Computed values

[r²SCAN] magnesium germanium diphosphide (space group P-4m2): cell volume (4 atoms) = 87.80 Å³
[LDA] ordered AlP0.5As0.5 (space group P3m1): cell volume (4 atoms) = 85.11 Å³
[r²SCAN] LaYMgAl (space group Imm2): cell volume (Z = 2) = 216.7 Å³
[PET-OMAD-S (machine-learned potential)] Ti3C2N (space group I4/mmm): cell volume (12 atoms) = 116.0 Å³
[r2SCAN+rVV10] ZrPbO4 (space group I4_1/a): cell volume (24 atoms) = 289.2 Å³
[LDA] Sn2Ge3Se2S3 (space group Cm): cell volume = 437.1 Å³, number of formula units Z = 2, volume per atom = 21.86 Å³
[EAM (force field)] L10 CuNi (space group P4/mmm): cell volume (2 atoms) = 22.68 Å³, volume per atom = 11.34 Å³
[HSE] SnHgCu2Te4 (space group I-42m): cell volume = 486.1 Å³, number of atoms in the cell = 16, volume per atom = 30.38 Å³
[r²SCAN] Sc8Ti7N14 (space group P-1): cell volume (29 atoms) = 312.6 Å³, volume per atom = 10.78 Å³
[MS1] ZnIrMo (space group P4mm): cell volume = 85.43 Å³, number of formula units Z = 2
[r²SCAN] SnZnNiCa6 (space group Immm): cell volume = 1059 Å³, number of formula units Z = 4
[vdW-DF-cx] Al2Pt2Ir (space group P-3m1): cell volume = 76.67 Å³, number of atoms in the cell = 5
[r²SCAN] VHfSi (space group Pnma): cell volume (12 atoms) = 190.0 Å³
[GGA-PBEsol] Cu4Y3Si4 (space group Immm): cell volume = 358.6 Å³, number of formula units Z = 2
[GGA-PBEsol] 27R-carborundum: cell volume (hexagonal axes) = 558.1 Å³, number of atoms in the cell = 54
[r2SCAN+rVV10] Zr2Hg3In3 (space group P4mm): cell volume = 170.2 Å³, number of atoms in the cell = 8
[HSE06+D3] MgAl2S4 (space group R-3m): cell volume (hexagonal axes) = 414.3 Å³, number of atoms in the cell = 21
[r2SCAN+rVV10] Ti3C2F2 (space group P-3m1): cell volume (Z = 2) = 152.3 Å³
[r²SCAN] Co4YGe2 (space group P4_2/mnm): cell volume (Z = 2) = 198.0 Å³
[r²SCAN] Ti2CN (space group R-3m): cell volume (hexagonal axes) = 117.5 Å³, number of formula units Z = 3
[r²SCAN] CaFe2O4-type Co2CaO4: cell volume = 260.2 Å³, number of atoms in the cell = 28, volume per atom = 9.294 Å³
[r²SCAN] Ir2LaSb2 (space group P4/nmm): cell volume = 218.9 Å³, number of atoms in the cell = 10
[HISS] Fe2YSiP (space group I4mm): cell volume = 137.7 Å³, number of atoms in the cell = 10
[MACE-MPA-0+D3(BJ) (machine-learned potential)] ZnMgBr2I2 (space group Pmm2): cell volume = 198.2 Å³, number of formula units Z = 1